## Sc₆Fe₂In in Immm, no. 71
r²SCAN results
magnetic moment: 1.32 μB/formula unit

## Ti₂TaCrC₂ in P6₃/mmc, no. 194
WC results
remark: another spin order may be lower
net moment m per formula unit: 2.11 μB

## Mg3CoSi2O8 in Imma
r²SCAN results
remark: another spin order may be lower
net magnetic moment: 3.00 μB/formula unit

## Cs2Pu2Cl7 in Cmmm
r2SCAN+U results
total magnetic moment: 11.0 μB/formula unit